* CoPd2Ge4 in C2/m: r²SCAN volume of the conventional unit cell (14 atoms) 219.9 Å³
* CoZn in P4/mmm: r²SCAN conventional cell volume 24.16 Å³, number of formula units Z 1
* K16GeSi7Se8S16 in Cm: r²SCAN+rVV10 volume of the unit cell 2689 Å³, number of formula units Z 2, volume per atom 28.01 Å³
* Ag2BiSbO4 in C2: MACE-MPA-0+D3(BJ) (machine-learned potential) (remark: doubtful: it relaxed to a cell whose proportions differ from the given one's by over 8%) unit cell volume 259.3 Å³, number of atoms in the cell 16
* In2Al2AsSb3 in P3m1: GGA-PBEsol volume of the conventional unit cell 242.1 Å³, number of formula units Z 1, volume per atom 30.27 Å³
* LuSc3S4 in Pm-3m: r²SCAN cell volume (Z = 1) 145.1 Å³
* Cd8S2Se3Te3 in Pm: PET-MAD-S 1.6 (machine-learned potential) cell volume (16 atoms) 482.8 Å³
* Ta2Mn3Si in P6_3/mmc: PET-OMat-S (machine-learned potential) cell volume 158.3 Å³, number of atoms in the cell 12, volume per atom 13.20 Å³
* monoclinic CrS: optB88-vdW volume of the conventional unit cell (Z = 4) 123.2 Å³, volume per atom 15.40 Å³
* BP in P-6m2: GFN1-xTB (tight binding) cell volume V (4 atoms) 63.60 Å³
* HfTiSe4 in C2: rVV10 volume of the unit cell 1162 Å³, number of formula units Z 8
* RbKCd2As2 in P-3m1: r²SCAN unit-cell volume 185.9 Å³, number of formula units Z 1
* MgZn7Te8 in Pm: SevenNet-l3i5 (machine-learned potential) volume of the conventional unit cell 484.6 Å³, number of formula units Z 1
* Pd4Co5Ni in P-6m2: MACE-MPA-0 (machine-learned potential) unit cell volume 129.1 Å³, number of formula units Z 1
* WMoSe4 in P-6m2: GFN1-xTB (tight binding) cell volume 116.1 Å³, number of formula units Z 1
* Ba2TeSe in P4/mmm: MACE-MPA-0+D3(BJ) (machine-learned potential) unit cell volume (4 atoms) 157.4 Å³